C2/c GdNbO4(010) on P2/c GdTaO4(010) by r²SCAN+rVV10 → separation work 2.02 J m⁻², shortest interfacial contact distance 2.37 angstrom, dipole potential step across the interface -0.183 eV
chalcopyrite AgAlTe2(110)/chalcopyrite AgGaTe2(110) interface, lattice match 4 by r²SCAN+rVV10 → separation work 0.31 J m⁻², shortest interfacial contact distance 2.53 angstrom, potential energy step across the interfacial dipole layer -0.14 eV
fluorite CaF2(110)/orthorhombic RuSb2(110) interface, lattice match 2 by r²SCAN+rVV10 → separation work 0.330 J m⁻², shortest interfacial contact distance 2.18 angstrom, dipole potential step across the interface -1.01 eV
TiSi2(021) (Cmcm)/bcc K(110) interface by r²SCAN+rVV10 → separation work 1.09 J m⁻², shortest interfacial contact distance 3.27 angstrom, contact potential Vc 2.43 eV
Os(0001) on VC(110) (rock salt structure) by r²SCAN+rVV10 → ideal work of separation (W_sep) 5.41 J m⁻², metal–substrate work of adhesion Wa (not exceeding 2σ_metal) 5.41 J m⁻², contact angle 61.1 °, interface distance d_int 1.37 angstrom
fluorite ThO2(111)/cubic CeO2(111) interface by r²SCAN+rVV10 → separation work 2.10 J m⁻², shortest interfacial contact distance 2.39 angstrom, dipole potential step across the interface -0.0893 eV
Pn-3m Ag2O(100) on R-3m KLaTe2(10-14) by r²SCAN+rVV10 → separation work 1.64 J m⁻², shortest interfacial contact distance 2.20 angstrom, dipole potential step across the interface -0.16 eV
cubic Bi4Si3O12(100)/orthorhombic AlInN2(010) [wurtzite (10-10)] interface by r²SCAN+rVV10 → separation work 1.02 J m⁻², shortest interfacial contact distance 1.83 angstrom, dipole potential step across the interface 0.457 eV
interface between CuAu(101) and TaN-terminated Ta2N(10−11) by r²SCAN+rVV10 → ideal work of separation (W_sep) 2.46 J m⁻², metal–substrate work of adhesion Wa (not exceeding 2σ_metal) 2.46 J m⁻², contact angle 42 °, interface distance d_int 1.97 angstrom
rock-salt PaN(100)/cubic ZrC(100) interface by r²SCAN+rVV10 → separation work 3.93 J m⁻², shortest interfacial contact distance 2.43 angstrom, contact potential Vc -0.879 eV
tetragonal NbP(103)/orthorhombic Sb2S3(101) interface by r²SCAN+rVV10 (remark: this method failed a lab check: work of separation) → separation work 0.72 J m⁻²
Pmmn RuB2(001) on P42/mnm GeO2(110) by r²SCAN+rVV10 (remark: this method failed a lab check: work of separation) → separation work 1.59 J m⁻²